First-principles data

[r²SCAN] Mn5Ru6Si in Immm, orthorhombic: total magnetic moment per atom = 0.00 μB/atom
[r2SCAN+U+rVV10] cesium trichlorocobaltate(II) in P6_3/mmc, hexagonal: total magnetic moment per atom = 0.00 μB/atom
[r²SCAN] Bi3Cu3O11 in Pn-3, cubic: total magnetic moment per atom = 0.24 μB/atom
[vdW-DF-cx] Mn2RuV in P4/mmm, tetragonal (remark: not the ground state): total magnetic moment per atom = 0.67 μB/atom
[r²SCAN] Hf2CoZn in P4/mmm: total magnetic moment per atom = 0.00 μB/atom
[r²SCAN] La4Co2Cd3 in P2/m: total magnetic moment per atom = 0.00 μB/atom
[r2SCAN+rVV10] Tl2AgBrCl3 in Amm2: total magnetic moment per atom = 0.00 μB/atom
[r²SCAN] Gd2PbS8Si2 in Cc, monoclinic: total magnetic moment per atom = 0.00 μB/atom
[r²SCAN] Co2HfV in P4/mmm, tetragonal: total magnetic moment per atom = 0.81 μB/atom
[r2SCAN+U] Cu5Mo3O30Sr10W2 in P-1, triclinic: total magnetic moment per atom = 0.00 μB/atom
[r2SCAN+U] BaCuPd2F8 in P-1: total magnetic moment per atom = 0.00 μB/atom
[GGA-PBEsol] Al4FeIr2 in I4/mmm, tetragonal, with the lattice vectors of FeCo2Al4: total magnetic moment per atom = 0.00 μB/atom
[r2SCAN+rVV10] lead silicofluoride in P4_2/mcm, tetragonal: total magnetic moment per atom = 0.00 μB/atom
[r²SCAN] As3Ni5 in C2/c, monoclinic: total magnetic moment per atom = 0.00 μB/atom
[vdW-DF-cx] TiMnTe4 in P-3m1, +3% biaxial strain in the (0001) plane, other dimensions held: total magnetic moment per atom = 0.49 μB/atom
[r²SCAN] Ac3Os in R-3, rhombohedral (remark: the magnetic order is undecided): total magnetic moment per atom = 0.07 μB/atom
[r²SCAN] Fe3Ni in Cmmm, orthorhombic: total magnetic moment per atom = 2.20 μB/atom
[r²SCAN] Nb2Zn5Al in P4/mmm: total magnetic moment per atom = 0.00 μB/atom
[r²SCAN] Fe4Co3 in I4/mmm: total magnetic moment per atom = 2.40 μB/atom
[r2SCAN+rVV10] CoGeMoSe6 in P63mc: total magnetic moment per atom = 0.00 μB/atom
[r²SCAN] Co5SnY12 in Immm, orthorhombic: total magnetic moment per atom = 0.00 μB/atom
[rev-vdW-DF2] ferberite (ferrous tungstate) in P2/c, monoclinic (remark: in its own antiferromagnetic order): total magnetic moment per atom = 0.00 μB/atom
[r²SCAN] BiSi3Sn3 in P2_1/c, monoclinic: total magnetic moment per atom = 0.00 μB/atom
[r²SCAN] InGe2 in C2/m: total magnetic moment per atom = 0.00 μB/atom
[HSE12s] CoIr2W in Ama2, orthorhombic: total magnetic moment per atom = 0.49 μB/atom
[r2SCAN+U] Li6Mn2O5F3 in C2/m (remark: the magnetic order is undecided): total magnetic moment per atom = 0.06 μB/atom
[r2SCAN+U] pyrochlore F6Hg2Mn2S: total magnetic moment per atom = 0.00 μB/atom
[r²SCAN] LuAlO3 in P21/m: total magnetic moment per atom = 0.00 μB/atom
[r2SCAN+rVV10] Ni5Pd in P4/mmm, tetragonal, moments aligned ferromagnetically: total magnetic moment per atom = 0.66 μB/atom
[r²SCAN] Fe2VZn in P4/mmm, tetragonal: total magnetic moment per atom = 0.00 μB/atom
[r²SCAN] MnSn in P6/mmm, hexagonal: total magnetic moment per atom = 1.25 μB/atom
[r2SCAN+rVV10] Pt2SSe5V in P3m1, trigonal, moments aligned ferromagnetically: total magnetic moment per atom = 0.14 μB/atom